First-principles data

Compound; Space group; Method; Mean linear expansion coefficient α at 300 K [10⁻⁶/K]; Thermodynamic Grüneisen parameter γ_th at 300 K; Isobaric heat capacity C_p at T = 300 K [J/(mol K)]; 298.15 K entropy [J/(mol K)]; lab value
Pt4InSn7; P-43m; PET-OMAD-S (machine-learned potential); 13.73; 2.154; 299.5; 524.4; -
antiperovskite Ca3NBi; Pm-3m; GGA-PBEsol; 13.18; 1.405; 116.05; 158.55; -
ordered CdAs0.25P1.75; P2; PET-OMAD-S (machine-learned potential); 8.325; 0.718; 67.35; 95.04; -
rocksalt LaSe; -; PET-OMAD-S (machine-learned potential); 7.229; 1.257; 48.86; 84.38; heat capacity = 11.757 cal/(mol K) (298 K), standard entropy = 19.4 cal/(mol K) (298 K)